Calculations on Y3HgTe2 (Immm) with r2SCAN with the coupling to phonons yield a r2SCAN Sommerfeld coefficient of 6.98 mJ/(mol K²).
With r2SCAN, we obtain for Li2MgSiS2Se2 (Pm, no. 6) (Pm ordering, 58% unlike pairs) (remark: doubtful) a harmonic average of the effective mass of holes over crystal directions of 1.349 mₑ.
With r2SCAN, we obtain for Ag3SiF7 (Cm, no. 8) an index of refraction (polarization at polar angle 71° from z, azimuth 0° from x) of 1.634, a refractive index nb (E ∥ b) of 1.688 and an index of refraction (polarization at polar angle 19° from z, azimuth 180° from x) of 1.726.
With PBEsol+DMFT, we obtain for Au2RuCo (I-4m2, no. 119) a largest local d moment surviving at long times in the paramagnet of 1.725 μ_B and a max. instantaneous d moment of 1.937 μ_B.
With r2SCAN+rVV10, we obtain for HgIn2I8 (C2/m) a band center ε_5p − E_VBM of occupied I states of -1.45 eV.
Calculations on MgSrS2O8 (R-3, no. 148) (at the lattice parameters of BaMgS2O8) with r2SCAN yield an average nearest-neighbor distance of 1.650 angstrom and an average distance from the Sr site to its 12 nearest neighbors of 2.940 angstrom.
With r2SCAN, we obtain for Sn2AgSr3 (Pnma, no. 62) a ⟨V_Bader⟩(Sr) of 23.4 Å³, a ⟨V_Bader⟩(Ag) of 30.3 Å³ and a ⟨V_Bader⟩(Sn) of 53.0 Å³.
Calculations on UAc3K4S8 (R-3m, no. 166) with r2SCAN+rVV10 yield an energy offset ΔE to the next same-spin valence band of 0.00 eV.